Computed values

LiAg3 (space group Pm-3m, cubic); GGA-PBE (remark: doubtful: the cell and its end members may not have kept one structure); mixing energy relative to Li and Ag in the Fm-3m structure -144.9 meV atom⁻¹